* PtSr₆P₂N (P2₁/c): r2SCAN+rVV10 shifted to the HSE06 gap static refractive index n(0) 3.46, ion-clamped dielectric constant 12.0, refractive index at a wavelength of 589 nm 3.81, optical birefringence (λ → ∞) 0.362, birefringence at a wavelength of 589 nm 0.672, E_onset (direct absorption, α = 1/μm) 0.46 eV
* C₁₂H₈Cl₂N₂ (P2₁/c): r2SCAN+rVV10 valence-band separation Ev1 − Ev2 0.00 eV
* half-Heusler PtTiGe, +2% uniaxial strain along [001]: HSE06 hybrid DFT atomic volume 17.5 A^3/atom
* CdZnTeSe (Cc): r2SCAN + spin-orbit coupling intrinsic S(600 K) along the σ_max axis -593 uV/K, intrinsic S(900 K) along the σ_max axis -419 uV/K, intrinsic S at T = 600 K along the principal axis with the second-largest σ -754 uV/K, intrinsic S at T = 900 K along the principal axis with the second-largest σ -492 uV/K, intrinsic S at T = 600 K along the principal axis with the smallest σ -814 uV/K, intrinsic S at T = 900 K along the principal axis with the smallest σ -522 uV/K